Calculated properties

formula  symmetry  measured  theory  bulk elastic modulus [GPa]
Ca2Zn16Al  R3m  -  r2SCAN meta-GGA  80
AlGePo  R-3m  -  r2SCAN+rVV10  31
AgCd2GaS2Se2  Cm  -  r2SCAN+rVV10  52
Ba3BrTl  P21/m  -  r2SCAN+rVV10  16
Cd30RaS31  R-3  -  r2SCAN meta-GGA  78
Ca2LaBiO6  R-3  -  r2SCAN meta-GGA  114
CdHg2S4Zn  P-4  -  r2SCAN meta-GGA  62
FeNiSi2Ti  I-4m2  -  DFT (PBEsol)  189
BiSc(BO3)2  R-3  -  r2SCAN+rVV10  155
BeS4Zn3  I-42m  -  SG4  83
S2TeZn3  I-4m2  -  DFT (PBEsol)  67
Ga2Li4Zn  Cmcm  -  r2SCAN meta-GGA  42
Ag6AlSb  P4/mmm  -  r2SCAN meta-GGA  96
O11Sc4V2  P-1  -  r2SCAN+U  114
GaInO5Zn2  Cm  -  r2SCAN meta-GGA  161
C16H14CuIN2S3  P-1  -  r2SCAN+rVV10  12
Cl17PW6  C2  -  r2SCAN+U+rVV10  17
chalcopyrite zinc tin phosphide  -  bulk modulus = 69.4 GPa (chalcopyrite, 298 K)  HSEsol  78
HfOHI  R-3m  -  rVV10  55
AlFeGa2O6  P-6m2  -  r2SCAN+U  213
La2Cu(SeO3)4  P21/c  -  r2SCAN meta-GGA  52
Ca3PSb  Pnma  -  r2SCAN+rVV10  43
Au2Si2Sr  I4/mmm  -  r2SCAN meta-GGA  96
TlPd2Se3  P-3m1  -  r2SCAN meta-GGA  31